Computed values

monolayer PtTeSe stacked on monolayer GaGeTe was studied in r²SCAN+rVV10 with HSE06 band edges (remark: this method failed a lab check: barrier for holes), where its valence band offset (bottom layer relative to the top layer) equals 0.143 eV.
monolayer AlOCl stacked on monolayer phosphorene was studied in r²SCAN+rVV10 with HSE06 band edges (remark: this method failed a lab check: barrier for holes), where its valence band offset (bottom layer relative to the top layer) equals 3.52 eV.
monolayer LaOI stacked on monolayer SnSe2 was studied in r²SCAN+rVV10 with HSE06 band edges (remark: this method failed a lab check: barrier for holes), where its valence band offset (bottom layer relative to the top layer) equals 0.483 eV.
Within r²SCAN+rVV10 with HSE06 band edges, monolayer WSeS stacked on monolayer WSe2 (remark: this method failed a lab check: barrier for holes) is found to have a valence band offset (bottom layer relative to the top layer) of 0.643 eV.
monolayer Mo0.75W0.25S2 stacked on monolayer ZrS2 was studied in r²SCAN+rVV10 with HSE06 band edges (remark: this method failed a lab check: barrier for holes), where its valence band offset (bottom layer relative to the top layer) equals -0.785 eV.
Within r²SCAN+rVV10 with HSE06 band edges, monolayer ZrS2 stacked on monolayer WSeS (remark: this method failed a lab check: barrier for holes) is found to have a valence band offset (bottom layer relative to the top layer) of 1.06 eV.
Within r²SCAN+rVV10 with HSE06 band edges, monolayer WS2 stacked on monolayer WSSe (remark: this method failed a lab check: barrier for holes) is found to have a valence band offset (bottom layer relative to the top layer) of 0.607 eV.